Calculated properties

Crystal & Space group & Case & Method & Remark & Result \\
\hline
YH$_{2}$ (111)/cubic ZrO$_{2}$ (111) & - & - & r²SCAN+rVV10 with HSE06 band edges & this method failed a lab check: a barrier's change between two metals on one substrate & n-type SBH 0.68 eV; p-type SBH 4.32 eV \\
Hf-Co-Rh compound Hf$_{3}$Co$_{2}$Rh & P4/mmm & - & r2SCAN & - & N(E$_{F}$) 0.52 per eV per atom \\
SiGe (001)–YSb interface & - & - & r2SCAN & - & interfacial energy 0.92 J m-2 \\
GdBr2Cl & C2/m & - & r²SCAN+rVV10 & - & net magnetization 0.00 μ_B/atom \\
Mg-Co-In compound Mg$_{4}$CoIn & Immm & - & r2SCAN & - & elastic shear modulus 25.3 GPa; E-modulus 64.6 GPa; Poisson's ratio σ 0.28; mass density 3.69 g cm⁻³; inverse volume compressibility 48.0 GPa; universal anisotropy factor A$_{U}$ 1.4 \\
Nb$_{2}$C (niobium carbide) & R$\bar{3}$m & - & r2SCAN & - & mean atomic volume 14.2 A^3/atom \\
BaCdPo$_{2}$(0 1 2) slab & Pnma & - & r²SCAN+rVV10 & perhaps lowered by a distortion & surface energy 0.48 J m-2 \\
Sc-Hf-Ru-Co compound ScHfRuCo & F$\bar{4}$3m & Ni$_\text{Co}$, site fraction 1/8 & HSE06 & doubtful: the cells may be in different spin or electronic states, so their differences needn't come from the stated change & energy of substitution -4.35 eV \\
Tc on amorphous HfO2 & - & - & r2SCAN & a learned potential made the glass; this method failed a lab check: effective work function on HfO₂ & WF_eff 4.04 eV \\
Si$_{2}$Se & Cmcm & - & HSE06 & - & theoretical energy band gap 0.56 eV \\
HfGa$_{26}$As$_{27}$ (hafnium gallium arsenide) & F$\bar{4}$3m & - & HSE06 & - & theoretical energy band gap 0.00 eV \\
monoclinic ZrO2 & P21/c & Al on Zr's site next to F on O's site & HSE06 & - & E(+1/0) - E$_{VBM}$ 0.45 eV; E$_{CBM}$ - E(+1/0) 4.76 eV \\
Ra$_{4}$SrTe$_{5}$ (radium strontium telluride) & R$\bar{3}$m & - & B1WC & - & theoretical minimum direct band gap 2.962 eV \\
ordered Mg$_{0.25}$Cd$_{0.75}$S & P$\bar{4}$3m & Mg$_\text{Cd}$, optimal growth conditions for forming the defect & r²SCAN+rVV10 with HSE06 band edges & - & defect formation energy of the +2 charge state for E$_{F}$ at the valence band edge 0.67 eV; defect formation energy of the 0 charge state for E$_{F}$ at the valence band edge 0.07 eV \\
Na$_{2}$Hg(HF$_{2}$)F$_{4}$ & Pnnm & - & r2SCAN & - & mean atomic volume 13.3 A^3/atom \\
BaPtZn$_{2}$P (barium platinum zinc phosphide) & I4mm & - & r2SCAN & - & electric field gradient V$_{zz}$ at Ba 9.19 ×10²¹ V/m²; EFG asymmetry parameter η at the Ba site 0.00; Ba NQCC (absolute value) 52.4 MHz; position of the highest-frequency peak in the barium NQR spectrum 26.2 MHz; electric field gradient V$_{zz}$ at Zn 3.17 ×10²¹ V/m²; EFG asymmetry parameter η at the Zn site 0.84 \\
FeClF$_{6}$ & P2$_{1}$ & - & r²SCAN+U+rVV10 & - & electric field gradient V$_{zz}$ at Fe -0.70 ×10²¹ V/m²; EFG asymmetry parameter η at the Fe site 0.57; electric field gradient V$_{zz}$ at Cl -75.8 ×10²¹ V/m²; EFG asymmetry parameter η at the Cl site 0.12; Cl NQCC (absolute value) 150 MHz; position of the highest-frequency peak in the chlorine NQR spectrum 75.0 MHz \\
F-43m ZnS(110) on I41/a BaAu2O4(112) & - & - & r²SCAN+rVV10 & - & shortest film–substrate distance 1.64 Å \\
CeIrAl & Pnma & - & r2SCAN & - & second-order elastic constant C$_{44}$ 54.3 GPa; second-order elastic constant C$_{55}$ 38.2 GPa; second-order elastic constant C$_{66}$ 27.4 GPa \\
Y-Cu-Sn compound YCuSn & P6$_{3}$mc & - & r2SCAN & - & electric field gradient V$_{zz}$ at Y -1.54 ×10²¹ V/m²; EFG asymmetry parameter η at the Y site 0.00; electric field gradient V$_{zz}$ at Cu 0.46 ×10²¹ V/m²; EFG asymmetry parameter η at the Cu site 0.00; Cu NQCC (absolute value) 2.47 MHz; position of the highest-frequency peak in the copper NQR spectrum 1.23 MHz \\
V4SnC2Sb & P-6m2 & - & r2SCAN & - & ε$_{2}$^inter(3 eV) 13; ε$_{2}$^inter(5 eV) 14 \\
Rh-Ga-Al compound Rh$_{3}$GaAl$_{2}$ & P4/mmm & - & r2SCAN & - & average Rh Bader charge -1.61 e; average Ga Bader charge 0.65 e; average Al Bader charge 2.09 e \\
Mn-Fe compound MnFe$_{15}$ & Pm$\bar{3}$m & - & r2SCAN & - & bulk modulus B$_{0}$ 163 GPa \\
MgIr$_{4}$B$_{4}$ (magnesium iridium boride) & P4$_{2}$/n & - & r2SCAN & - & average Mg Bader charge 1.67 e; average Ir Bader charge -0.57 e; average B Bader charge 0.16 e \\